crystal	symmetry	method	result
hexagonal ClMg2P	P-6m2	DFT (PBEsol)	unit cell volume 89.73 Å³; number of atoms in the cell 4
orthorhombic LaMoO3	Pnma	r2SCAN+U	unit cell volume 269.2 Å³; number of formula units Z 4
monoclinic As2Ga2In2NP	Pm	DFT (PBEsol)	unit cell volume 169.8 Å³; number of atoms in the cell 8
trigonal GaGeO3	P-31m	r2SCAN meta-GGA	unit cell volume 126.0 Å³; number of formula units Z 2
trigonal Al2CoMo8S20	P-3m1	DFT (PBEsol)	cell volume V 548.1 Å³; number of atoms in the cell 31; volume per atom 17.68 Å³
BaCa2Zn6	P6/mmm	r2SCAN meta-GGA	unit-cell volume 214.4 Å³; number of atoms in the cell 9
triclinic Cs2Ir5O10	P-1	r2SCAN meta-GGA	unit cell volume 292.1 Å³; number of formula units Z 1
PtNi3O6	R3	DFT (PBEsol)	unit-cell volume (hexagonal axes, 30 atoms) 285.8 Å³